Simulation summary

Within SOGGA11, Lu₄P₃Bi (Pm-3m, no. 221) is found to have a speed of sound (longitudinal, polycrystalline) of 4.179 km s⁻¹, a transverse wave speed cT in a polycrystalline solid of 2.512 km s⁻¹ and a Debye temperature from elastic constants of 285.9 K.